When NiCo7Fe8 (P4/mmm, No. 123) is calculated with r2SCAN meta-GGA, the cell volume (Z = 1) is 182.9 Å³ and the volume per atom is 11.43 Å³.